Computed values

- CaMg₃Si₄O₁₂ (C2, No. 5), calculated at 600 K: r2SCAN median speed (heat carriers along the best direction) 2.9 km/s, median lifetime (heat carriers along the best direction) 1.3 ps